Simulation summary

| formula | space group | case | functional | result |
|---|---|---|---|---|
| monoclinic zirconium nitride Zr$_{4}$N$_{5}$ | C2/m, monoclinic | - | PET-MAD-S 1.6 (machine-learned potential) | G$_{VRH}$ 118.5 GPa; E$_{VRH}$ 298.4 GPa; Poisson's ratio (Voigt–Reuss–Hill average) 0.259; longitudinal wave velocity of the polycrystalline aggregate 7.758 km/s; polycrystalline transverse sound velocity 4.427 km/s; Debye temperature Θ$_{D}$ from the average sound velocity 618.7 K |
| C14H15NO4 | C2/c | - | r2SCAN+rVV10 | m*$_{DOS}$ (electrons) 3.5 mₑ; electron effective density of states (Nc) at 300 K 1.7e+20 per cm³; energy distance from the lowest conduction band to the next 0.04 eV; hole mass 2.7 mₑ; m$_{dh}$* 5.1 mₑ; effective density of states in the valence band at 300 K 2.9e+20 per cm³ |
| cubic intermetallic ScZrRh$_{2}$ | Fm-3m, cubic | - | mBEEF | density of states within about 0.2 eV of the Fermi energy 0.774 states/eV per atom; ⟨v$_{F}$⟩ 4.595 10⁵ m/s |
| CdBeTe2 | Pmn21 | - | r2SCAN+SOC | a-axis Seebeck coefficient α$_{a}$ (undoped, T = 900 K) 478 uV/K; thermoelectric power of the undoped crystal parallel to the b axis at 900 K -1033 uV/K; Seebeck coefficient S$_{c}$ of the undoped material at 900 K 200 uV/K |
| orthorhombic indium gallium nitride InGa$_{2}$N$_{3}$ | Cmc2$_{1}$, orthorhombic | at 300 K | r²SCAN | lattice thermal conductivity along the a axis 63 W m⁻¹ K⁻¹; lattice thermal conductivity κ$_{l}$ in the b direction 67 W m⁻¹ K⁻¹; c-axis lattice thermal conductivity 69 W m⁻¹ K⁻¹ |
| monoclinic intermetallic CoNiPd | C2/m, monoclinic | - | r2SCAN+SOC | spin magnetization 0.97 T |
| orthorhombic barium lutetium oxide BaLu$_{2}$O$_{4}$ | Pnma, orthorhombic | - | r²SCAN | E above hull 0.0 meV per atom; E$_{coh}$ 6.73 eV/atom; mass density 8.82 g cm⁻³ |
| (011) orthorhombic strontium copper scandium telluride SrCuScTe$_{3}$ surface | Cmcm, orthorhombic | atoms: as cut | r2SCAN+rVV10 | surface IE (semilocal DFT) 4.35 eV; surface semilocal EA 3.89 eV |